First-principles data

According to r²SCAN+rVV10 with HSE06 band edges, interstitial zirconium in ordered Hf0.75Zr0.25S2 (R-3m) (remark: further charges may be stable) has an emission width at 300 K (hole capture at charge +3) of 0.34 eV.